* 4H-GeC in P63mc: PBEsol unit-cell volume 94.97 Å³, number of formula units Z 4
* MgCdZn<sub>2</sub>S<sub>4</sub> in I-42m, No. 121: PET-OMAD-S+D3(BJ) (machine-learned potential) unit-cell volume 331.2 Å³, number of atoms in the cell 16
* Li<sub>3</sub>Tl<sub>3</sub>CaI<sub>8</sub> in R-3m, No. 166: r2SCAN+rVV10 unit-cell volume (hexagonal axes) 1611 Å³, number of formula units Z 3
* MoNbN in P3m1, No. 156: PET-OMat-S (machine-learned potential) unit-cell volume (Z = 1) 39.79 Å³, volume per atom 13.26 Å³
* Mg<sub>2</sub>Zn<sub>3</sub>SeTe<sub>4</sub> in Imm2, No. 44: revPBE+D3 unit-cell volume 576.6 Å³, number of formula units Z 2
* Pb<sub>3</sub>(XeF<sub>2</sub>)<sub>11</sub>(PF<sub>6</sub>)<sub>6</sub> in C2/m, No. 12: r2SCAN+rVV10 unit-cell volume 2530 Å³, number of formula units Z 2, volume per atom 16.22 Å³
* Hf<sub>2</sub>GeSb<sub>3</sub> in P-4m2, No. 115: r2SCAN unit-cell volume (6 atoms) 133.7 Å³, volume per atom 22.29 Å³
* Lu<sub>2</sub>Ni<sub>12</sub>P<sub>7</sub> in P-6, No. 174: PBEsol unit-cell volume (Z = 1) 248.2 Å³
* ZnYGaSn in Pmmm, No. 47: r2SCAN unit-cell volume 83.38 Å³, number of formula units Z 1, volume per atom 20.84 Å³
* HfTiSi<sub>4</sub> in Pmma, No. 51: PBEsol unit-cell volume (12 atoms) 178.7 Å³, volume per atom 14.89 Å³
* In<sub>2</sub>HfO<sub>5</sub> in Pnma, No. 62: r2SCAN unit-cell volume (32 atoms) 409.6 Å³
* SiGe3S4Se4 in P1: r2SCAN unit-cell volume 310.0 Å³, number of atoms in the cell 12